At the DFT-PBEsol level, In₂Al₃Sb₅ (R3m) shows a cell volume V (hexagonal axes) of 940.6 Å³ and a number of formula units Z of 3.
At the DFT-r2SCAN level, Hf₄CoGa (I422) shows a cell volume V of 224.2 Å³ and a number of atoms in the cell of 12.
At the SevenNet-l3i5 (machine-learned potential) level, AgP₂ (P2₁/c) shows a cell volume (Z = 4) of 231.5 Å³ and a volume per atom of 19.29 Å³.
At the DFT-HSE06 level, KUO₃ (Pm3̄m) shows a conventional cell volume of 78.89 Å³ and a number of formula units Z of 1.
At the rev-vdW-DF2 level, Ge2Se3Cl2 (Amm2) shows a unit cell volume (Z = 2) of 384.9 Å³ and a volume per atom of 27.49 Å³.
According to PET-MAD-S 1.6 (machine-learned potential), AlB2-type ScZn₂ has a volume of the unit cell (3 atoms) of 51.22 Å³ and a volume per atom of 17.07 Å³.
At the Tersoff (force field) level, Ge3Si2 (R3m) shows a unit cell volume (hexagonal axes) of 646.0 Å³ and a number of atoms in the cell of 30.
According to DFT-PBEsol, La₄YGa₅ (P4/mmm) has a unit cell volume of 248.0 Å³ and a number of atoms in the cell of 10.